Computed values

| crystal | space group | measured | method | result |
|---|---|---|---|---|
| La₂O₂Se | No. 164 | - | r2SCAN meta-GGA | density 6.21 g/cm³; energy above competing phases -117 meV/atom |
| HgSc2S4 | Fd-3m | - | r2SCAN meta-GGA | density 4.43 g/cm³; energy above competing phases -8 meV/atom; cohesive energy 4.55 eV/atom |
| FeAsSe | No. 19 | FeAsSe (arsenopyrite type, P21/c): density = 7.24 g/cm³ (298 K, X-ray density) | r2SCAN meta-GGA | density 7.17 g/cm³; cohesive energy 3.57 eV/atom; states at Fermi level 0.13 per eV per atom |
| Lu4W3Mo3O24 | P1 | - | r2SCAN meta-GGA | density 7.24 g/cm³; energy above competing phases 1 meV/atom; cohesive energy 6.48 eV/atom |
| TiNi2Zr | Fm-3m | - | DFT (PBEsol) | density 7.321 g/cm³; mean distance to the nearest neighbour 2.663 Å; lattice constant a 6.151 Å; mean distance from the Zr site to its 8 nearest neighbours 2.663 Å |
| Tl3FeF6 | P21/c | - | r²SCAN+U | density 7.08 g/cm³; energy above competing phases -11 meV/atom |
| sulvanite Cu₃VS₄ | - | density = 4 g/cm³ (sulvanite) | r²SCAN+rVV10 | density 4.04 g/cm³; energy above competing phases -98 meV/atom; cohesive energy 4.40 eV/atom |
| FeGa2S4 | P-3m1 | - | r²SCAN+rVV10 | density 3.85 g/cm³ |
| MnSnF4 | Fdd2 | - | r²SCAN+U+rVV10 | density 4.94 g/cm³; energy above competing phases 41 meV/atom |
| TaMnCo₂Sb₂ | No. 122 | - | DFT (PBE) | density 9.53 g/cm³; cohesive energy 4.79 eV/atom; states at Fermi level 0.41 per eV per atom |
| PmRu₂CP | No. 63 | - | r2SCAN meta-GGA | density 8.63 g/cm³; energy above competing phases -34 meV/atom; states at Fermi level 0.32 per eV per atom |
| Au3Cd | I4/mmm | - | r2SCAN meta-GGA | density 16.20 g/cm³; energy above competing phases -12 meV/atom; cohesive energy 2.97 eV/atom; states at Fermi level 0.23 per eV per atom |
| HoPd2Pb | Fm-3m | - | r2SCAN meta-GGA | density 12.27 g/cm³; energy above competing phases 18 meV/atom; states at Fermi level 0.46 per eV per atom |
| BaGaSnH | No. 156 | - | r²SCAN+rVV10 | density 5.70 g/cm³; energy above competing phases -15 meV/atom; cohesive energy 3.40 eV/atom |
| CdI2-type TiCl2 | P-3m1 | density = 3.13 g/cm³ (298 K) | r²SCAN+rVV10 | density 3.03 g/cm³; energy above competing phases 20 meV/atom; cohesive energy 4.38 eV/atom |
| δ′-Ti₂N | - | Ti2N (P42/mnm): density = 4.913 g/cm³ (X-ray density) | r2SCAN meta-GGA | density 4.83 g/cm³; energy above competing phases 16 meV/atom; cohesive energy 6.16 eV/atom; states at Fermi level 0.41 per eV per atom |